Simulation summary

We ran r2SCAN on EuRu2As2 (space group I4/mmm, no. 139) and found that its unit cell volume (10 atoms) is 188.0 Å³. We ran r2SCAN on VSi3C4 (space group R3m, no. 160) and found that its unit cell volume (hexagonal axes, 24 atoms) is 256.1 Å³. We ran PBEsol on GaB3Sb4 (space group P-43m, no. 215) and found that its unit cell volume (Z = 1) is 162.7 Å³ and its volume per atom is 20.34 Å³. When MoMnCo6 (space group P-6m2, no. 187) is calculated with HSE06 (remark: doubtful), the unit cell volume (8 atoms) is 104.7 Å³ and the volume per atom is 13.09 Å³. When L11 NiCu is calculated with PBEsol, the unit cell volume (hexagonal axes, 6 atoms) is 64.52 Å³. When YLuSi2 (space group Amm2, no. 38) is calculated with PBEsol, the unit cell volume (Z = 2) is 161.8 Å³ and the volume per atom is 20.22 Å³. When (HF)2(CO2) (space group Cm) is calculated with r²SCAN+rVV10, the unit cell volume (14 atoms) is 175.6 Å³. When Ta2MoPt (space group Fm-3m, no. 225) is calculated with TM, the unit cell volume (Z = 4) is 264.0 Å³. When Y2Cu2Tl (space group Cmmm, no. 65) is calculated with r2SCAN, the unit cell volume (10 atoms) is 215.8 Å³. When KLuSnO4 (space group Pnma, no. 62) is calculated with r2SCAN, the unit cell volume (28 atoms) is 385.6 Å³. We ran PBE+D3(BJ) on ordered Al0.5Ga0.5N (space group Amm2, no. 38) and found that its unit cell volume (24 atoms) is 299.8 Å³. When ZnP (space group P-1, no. 2) is calculated with r2SCAN, the unit cell volume is 72.89 Å³, the number of formula units Z is 2 and the volume per atom is 18.22 Å³. When ordered Ba0.5Sr0.5TiO3 (space group P4/mmm, no. 123) is calculated with rigid-ion Morse (force field), the unit cell volume (10 atoms) is 124.5 Å³. We ran vdW-DF-cx on MgAg6 (space group I4/mmm, no. 139) and found that its unit cell volume is 241.5 Å³ and its number of atoms in the cell is 14. We ran MACE-MPA-0 (machine-learned potential) on In3PAsSb (space group Imm2, no. 44) and found that its unit cell volume (Z = 2) is 367.7 Å³ and its volume per atom is 30.64 Å³. We ran r2SCAN on D019 Ti3In and found that its unit cell volume (Z = 2) is 143.8 Å³ and its volume per atom is 17.98 Å³. When GeWO4 (space group P2_1/c, no. 14) is calculated with r2SCAN, the unit cell volume (Z = 4) is 319.2 Å³ and the volume per atom is 13.30 Å³. When MgSnO2 (space group Imma, no. 74) is calculated with PBE+D3(BJ), the unit cell volume (Z = 4) is 261.7 Å³. We ran r2SCAN on Hf4Al5 (space group I4/mmm, no. 139) and found that its unit cell volume (18 atoms) is 330.3 Å³. We ran PBE+D3(BJ) on TaSSe (space group P-6m2, no. 187) and found that its unit cell volume (Z = 4) is 237.2 Å³. We ran r²SCAN+U on Li2Cr3NbO8 (space group P6_3mc, no. 186) and found that its unit cell volume is 282.5 Å³ and its number of atoms in the cell is 28. We ran PBE on LaHg2 (space group P6/mmm) and found that its unit cell volume (3 atoms) is 82.00 Å³. When HfVO4 (space group Imma, no. 74) is calculated with r2SCAN, the unit cell volume is 286.6 Å³ and the number of formula units Z is 4. When Ti2WPd (space group P4/mmm, no. 123) is calculated with r2SCAN, the unit cell volume (Z = 1) is 62.80 Å³ and the volume per atom is 15.70 Å³. When Zr2InSn (space group P4/mmm, no. 123) is calculated with HSE06, the unit cell volume is 87.87 Å³ and the number of formula units Z is 1. We ran HSE06 on CaPb2SnS4 (space group P2/m, no. 10) and found that its unit cell volume is 202.4 Å³ and its number of formula units Z is 1. When TaPbS2 (space group P-6m2) is calculated with PBE, the unit cell volume (4 atoms) is 89.22 Å³ and the volume per atom is 22.31 Å³. We ran r²SCAN+rVV10 on LiSr2AgAs2 (space group P-6m2, no. 187) and found that its unit cell volume (Z = 1) is 144.1 Å³. When AgV2Ga4 (space group I4/mmm, no. 139) is calculated with r²SCAN+rVV10, the unit cell volume (14 atoms) is 215.3 Å³. We ran PBE on MnP-type vanadium monosulfide and found that its unit cell volume (Z = 4) is 109.2 Å³ and its volume per atom is 13.65 Å³. When V9Sb7O32 (space group P-1, no. 2) is calculated with r²SCAN+U, the unit cell volume is 521.8 Å³, the number of atoms in the cell is 48 and the volume per atom is 10.87 Å³. When CaMgPt2Ge2 (space group P-3m1, no. 164) is calculated with r2SCAN, the unit cell volume is 113.0 Å³ and the number of atoms in the cell is 6.